First-principles data

Ti3Se4 (#12) / HSE06 / smallest eigenvalue of the electron effective-mass tensor 0.35 m₀ / DOS effective mass md* of the conduction band 2.0 m₀ / effective DOS Nc (T = 300 K) 7.2e+19 cm^-3 / mh 0.86 m₀ / smallest eigenvalue of the hole effective mass tensor 0.50 m₀ / hole effective mass along the heaviest direction 24 m₀
BaCrS2 (#129) / HSE06 / smallest eigenvalue of the electron effective-mass tensor 0.72 m₀ / DOS effective mass md* of the conduction band 2.4 m₀ / effective DOS Nc (T = 300 K) 9.5e+19 cm^-3 / mh 2.2 m₀ / smallest eigenvalue of the hole effective mass tensor 1.7 m₀ / hole effective mass along the heaviest direction 4.6 m₀
Ca2Sb (#139) / HSE06 / smallest eigenvalue of the electron effective-mass tensor 0.52 m₀ / me* (heaviest direction) 2.9 m₀ / DOS effective mass md* of the conduction band 1.2 m₀ / effective DOS Nc (T = 300 K) 3.4e+19 cm^-3 / mh 1.2 m₀ / smallest eigenvalue of the hole effective mass tensor 1.1 m₀
palladinite (palladium(II) oxide) / HSE06 + spin-orbit coupling / smallest eigenvalue of the electron effective-mass tensor 0.85 m₀ / me* (heaviest direction) 1.9 m₀ / DOS effective mass md* of the conduction band 1.5 m₀ / effective DOS Nc (T = 300 K) 4.6e+19 cm^-3 / mh 0.86 m₀ / smallest eigenvalue of the hole effective mass tensor 0.67 m₀